Computed values

According to r2SCAN, ZrRh3Si2 in C2/m has an ε″ (interband, 3 eV) of 15 and an ε″ (interband, 5 eV) of 8.6.
According to r2SCAN, Sc2S in P63/mmc has an ε″ (interband, 0.5 eV) of 8.6, an ε″ (interband, 0.75 eV) of 9.1, an ε″ (interband, 1 eV) of 18, an ε″ (interband, 1.25 eV) of 18, an ε″ (interband, 1.5 eV) of 16 and an ε″ (interband, 2 eV) of 11.
At the r2SCAN level, ε-diiron nitride in P-31m, no. 162 shows an ε″ (interband, 0.5 eV) of 52, an ε″ (interband, 0.75 eV) of 38, an ε″ (interband, 1 eV) of 34, an ε″ (interband, 1.25 eV) of 29, an ε″ (interband, 1.5 eV) of 22 and an ε″ (interband, 2 eV) of 18.
At the r2SCAN level, Rh5Zn4Ge in P4/mmm shows an ε″ (interband, 3 eV) of 12 and an ε″ (interband, 5 eV) of 5.2.
At the r2SCAN level, CuAu4Sn in Pmmm shows an ε″ (interband, 0.5 eV) of 101, an ε″ (interband, 0.75 eV) of 74, an ε″ (interband, 1 eV) of 44, an ε″ (interband, 1.25 eV) of 27, an ε″ (interband, 1.5 eV) of 20 and an ε″ (interband, 2 eV) of 14.
At the r2SCAN level, orthorhombic Ca2 Ga3 Zn5 in Ibam, no. 72 shows an ε″ (interband, 0.5 eV) of 61, an ε″ (interband, 0.75 eV) of 31, an ε″ (interband, 1 eV) of 19, an ε″ (interband, 1.25 eV) of 16, an ε″ (interband, 1.5 eV) of 15 and an ε″ (interband, 2 eV) of 13.
According to r2SCAN, LaMgNiCd in Cmc21 has an ε″ (interband, 3 eV) of 11 and an ε″ (interband, 5 eV) of 4.9.
According to r2SCAN, Sr2Pt4CuAs3 in P-4m2 has an ε″ (interband, 3 eV) of 10 and an ε″ (interband, 5 eV) of 5.5.
At the r2SCAN+rVV10 level, Hg2GaCl in P21/m shows an ε″ (interband, 0.5 eV) of 7.8, an ε″ (interband, 0.75 eV) of 13, an ε″ (interband, 1 eV) of 5.3, an ε″ (interband, 1.25 eV) of 4.4, an ε″ (interband, 1.5 eV) of 8.3 and an ε″ (interband, 2 eV) of 12.
According to r2SCAN, hexagonal Al6 Mg2 Y1 in P6/mmm, no. 191 has an ε″ (interband, 0.5 eV) of 115, an ε″ (interband, 0.75 eV) of 39, an ε″ (interband, 1 eV) of 30, an ε″ (interband, 1.25 eV) of 43, an ε″ (interband, 1.5 eV) of 42 and an ε″ (interband, 2 eV) of 34.
According to r2SCAN, Au4In2Ga in Cmcm has an ε″ (interband, 3 eV) of 6.2 and an ε″ (interband, 5 eV) of 3.7.
According to r2SCAN, cubic La1 P1 Ru1 in P2₁3, no. 198 has an ε″ (interband, 0.5 eV) of 33, an ε″ (interband, 0.75 eV) of 27, an ε″ (interband, 1 eV) of 29, an ε″ (interband, 1.25 eV) of 26, an ε″ (interband, 1.5 eV) of 39 and an ε″ (interband, 2 eV) of 23.